Simulation summary

Task: estimate the GW (G0W0 from r2SCAN) result for Co1 La2 Mn1 O6 (space group R3̄).
Answer: calculated direct band gap 2.15 eV, calculated Eg (with SOC) 1.72 eV, energy separation between the spin-up and spin-down valence band maxima 0.52 eV, magnitude of the conduction-band-edge exchange splitting 0.28 eV, quasi-particle pole strength at the valence band top 0.63 and QP renormalization factor Z_CBM 0.66

Q: What does r2SCANh give for CuNbO3 (space group C2/m)?
A: The formation energy per atom is -2.17 eV atom⁻¹.